Compound, Symmetry, Theory, Result
Rb2WO2F4, Ama2, r²SCAN, shear modulus 14 GPa; modulus of elasticity in tension 37 GPa
Co3InSn2, P6/mmm, r²SCAN, shear modulus 65.6 GPa; modulus of elasticity in tension 164 GPa; negative ratio of transverse to axial strain 0.25; ρ 8.53 g/cm^3; bulk modulus B 110 GPa; universal anisotropy index (5G_V/GR + KV/KR − 6) 0.11
ordered Na0.5Li1.5Si3, Pnma, r²SCAN, shear modulus 43.7 GPa; modulus of elasticity in tension 103 GPa; negative ratio of transverse to axial strain 0.18; ρ 2.02 g/cm^3; bulk modulus B 52.8 GPa; universal anisotropy index (5G_V/GR + KV/KR − 6) 0.12
Rh4Ti3Te4, I-42m, r2SCAN+rVV10, shear modulus 46 GPa; modulus of elasticity in tension 124 GPa
ordered Zr0.5Ti0.5Rh3, P63/mmc, r²SCAN, shear modulus 109 GPa; modulus of elasticity in tension 283 GPa
Fe3CoB4, Pm, r²SCAN, shear modulus 159 GPa; modulus of elasticity in tension 391 GPa; negative ratio of transverse to axial strain 0.23; ρ 7.03 g/cm^3; bulk modulus B 236 GPa; universal anisotropy index (5G_V/GR + KV/KR − 6) 0.24
FePt4, R-3m, r²SCAN, shear modulus 73.4 GPa; modulus of elasticity in tension 200 GPa; negative ratio of transverse to axial strain 0.36; ρ 18.8 g/cm^3; bulk modulus B 247 GPa; universal anisotropy index (5G_V/GR + KV/KR − 6) 1.3
Ca2PtGe2, C2/m, r²SCAN, shear modulus 41.9 GPa; modulus of elasticity in tension 105 GPa; negative ratio of transverse to axial strain 0.26; ρ 6.44 g/cm^3; bulk modulus B 71.8 GPa; universal anisotropy index (5G_V/GR + KV/KR − 6) 0.24
SrCaCu2O4, Amm2, r²SCAN, shear modulus 41.5 GPa; modulus of elasticity in tension 110 GPa; negative ratio of transverse to axial strain 0.33; ρ 4.94 g/cm^3; bulk modulus B 95.5 GPa; universal anisotropy index (5G_V/GR + KV/KR − 6) 6.0
YZn4, I4/mmm, r²SCAN, shear modulus 33.5 GPa; modulus of elasticity in tension 88.9 GPa; negative ratio of transverse to axial strain 0.33; ρ 6.59 g/cm^3; bulk modulus B 85.6 GPa; universal anisotropy index (5G_V/GR + KV/KR − 6) 0.60
HgInAsSe, P-4m2, r2SCAN+rVV10, shear modulus 18 GPa; modulus of elasticity in tension 48 GPa
HfTiNbZn, P4mm, r²SCAN, shear modulus 29.4 GPa; modulus of elasticity in tension 81.0 GPa; negative ratio of transverse to axial strain 0.38; ρ 8.95 g/cm^3; bulk modulus B 110 GPa; universal anisotropy index (5G_V/GR + KV/KR − 6) 6.6
Ti3TaC2As2, P3m1, r²SCAN, shear modulus 108 GPa; modulus of elasticity in tension 274 GPa; negative ratio of transverse to axial strain 0.26; ρ 7.67 g/cm^3; bulk modulus B 191 GPa; universal anisotropy index (5G_V/GR + KV/KR − 6) 0.79
RbAs, P212121, r2SCAN+rVV10, shear modulus 8 GPa; modulus of elasticity in tension 22 GPa
TiRuZn4, F-43m, r²SCAN, shear modulus 92.8 GPa; modulus of elasticity in tension 233 GPa; negative ratio of transverse to axial strain 0.26; ρ 8.38 g/cm^3; bulk modulus B 159 GPa; universal anisotropy index (5G_V/GR + KV/KR − 6) 0.11
Sc3AsSe2, C2/m, r²SCAN, shear modulus 53.3 GPa; modulus of elasticity in tension 133 GPa; negative ratio of transverse to axial strain 0.24; ρ 4.97 g/cm^3; bulk modulus B 86.2 GPa; universal anisotropy index (5G_V/GR + KV/KR − 6) 0.68